Simulation summary

With HSE06, we obtain for ullmannite-type IrSbSe a cell volume V (Z = 4) of 237.1 Å³.
With PBEsol, we obtain for cesium chloride (CsCl) (F-43m) a cell volume V (Z = 4) of 449.8 Å³.
With PBEsol, we obtain for Ge1 Sn1 Te2 (Imma) a cell volume V (32 atoms) of 910.5 Å³ and a volume per atom of 28.45 Å³.
Calculations on Mo1 O6 V2 (P42/mnm) with r2SCAN+U yield a cell volume V of 187.0 Å³ and a number of formula units Z of 2.
Calculations on CuAu-ordered Ga2PAs (P-4m2) with PBE yield a cell volume V of 89.72 Å³, a number of formula units Z of 1 and a volume per atom of 22.43 Å³.
Calculations on Bi1 O5 Sr2 Tl1 (Immm) with PBEsol yield a cell volume V (18 atoms) of 306.3 Å³ and a volume per atom of 17.02 Å³.
Calculations on O4 Po1 Si1 (I41/amd) with r2SCAN yield a cell volume V of 297.6 Å³ and a number of atoms in the cell of 24.
With PBEsol, we obtain for Cd1 Hg1 S1 Se1 (P3m1) a cell volume V of 107.6 Å³, a number of atoms in the cell of 4 and a volume per atom of 26.89 Å³.
Calculations on Au2 Br3 Cs1 (Cmcm) with PBE yield a cell volume V of 871.2 Å³ and a number of formula units Z of 4.
Calculations on Ni5 Ti2 (R-3m) with PBEsol yield a cell volume V (hexagonal axes) of 249.7 Å³ and a number of formula units Z of 3.
Calculations on LaInSe2 (P21/m) with LDA yield a cell volume V of 203.3 Å³ and a number of formula units Z of 2.
With PBE, we obtain for hexagonal lanthanum bromide a cell volume V (Z = 2) of 258.5 Å³ and a volume per atom of 32.31 Å³.
Calculations on Au4 Ni3 (I4/mmm) with EAM (force field) yield a cell volume V (Z = 2) of 202.7 Å³ and a volume per atom of 14.48 Å³.
With r2SCAN, we obtain for Br1 Cl3 Cs2 Yb1 (Cmme) a cell volume V of 1030 Å³ and a number of formula units Z of 4.
With r2SCAN+rVV10, we obtain for As1 Sb4 Se3 Y8 (R-3m) a cell volume V (hexagonal axes, Z = 3) of 1278 Å³.
With r2SCAN, we obtain for rubidium iodide (RbI) (F-43m) a cell volume V of 570.6 Å³, a number of formula units Z of 4 and a volume per atom of 71.33 Å³.
With r2SCAN, we obtain for Ca4 Co1 (Pm-3m) a cell volume V (Z = 1) of 169.3 Å³.
Calculations on zinc-blende SiGe with PBE yield a cell volume V (8 atoms) of 175.3 Å³.
With r2SCAN, we obtain for Cu4 N12 O1 P6 (I-43m) a cell volume V of 508.5 Å³ and a number of formula units Z of 2.
Calculations on Ba2 Ga1 Ir2 (C2/c) with r2SCAN yield a cell volume V of 501.8 Å³, a number of formula units Z of 4 and a volume per atom of 25.09 Å³.
Calculations on Al4 Ir3 Os1 (Im-3m) with PBEsol yield a cell volume V (16 atoms) of 213.3 Å³ and a volume per atom of 13.33 Å³.
With PET-OMat-S+D3(BJ) (machine-learned potential), we obtain for Ga1 In3 Se4 (Pm) a cell volume V of 224.1 Å³ and a number of atoms in the cell of 8.
Calculations on AuGa (Pnma) with PBEsol yield a cell volume V of 139.0 Å³, a number of formula units Z of 4 and a volume per atom of 17.38 Å³.
With vdW-DF2, we obtain for C40 VSi2 (P6422) a cell volume V of 121.3 Å³, a number of formula units Z of 3 and a volume per atom of 13.48 Å³.